Q: What does r2SCAN shifted to the HSE06 gap give for BaMgNiH4 (space group P213, No. 198)?
A: The direct contribution to the absorption coefficient at 589 nm is 0.00 per μm and the η_max of an ideal 0.5 μm thick solar cell (direct transitions only) is 8.9 %.

Task: estimate the HSE06 result for Cs3KAu2AsP (space group Pm, No. 6) (-2% biaxial strain parallel to (001)).
Answer: calculated smallest direct gap 1.448 eV

Q: What does HSE06 give for Li2SrP2 (space group I4/mmm, No. 139)?
A: The calculated E_g^dir is 1.38 eV and the calculated band gap with SOC is 0.61 eV.

Q: What does r2SCAN give for PbY2O2 (space group I4/mmm, No. 139)?
A: The imaginary part of the dielectric constant due to interband transitions at 3 eV is 3.9 and the imaginary part of the dielectric constant due to interband transitions at 5 eV is 4.9.

Task: estimate the r2SCAN result for Cu3NbSe2S2 (space group Cmm2, No. 35).
Answer: Fröhlich coupling constant α for holes 0.105, binding energy of the hole polaron 4.4 meV, effective mass of the hole polaron 0.77 m_0 and mean energy of the longitudinal polar phonons 42 meV

Q: What does r2SCAN give for Ga4BAs5 (space group I-4m2, No. 119) (-1% uniaxial strain parallel to [100])?
A: The average volume per atom is 20.7 A^3/atom.

Task: estimate the r2SCAN result for ZrTiCo11 (space group Imm2).
Answer: net spin moment 1.36 Bohr magnetons per atom

Task: estimate the r2SCAN+rVV10 result for CsAg2Sc3Se6 (space group C2/m).
Answer: effective mass of electrons 0.71 m_0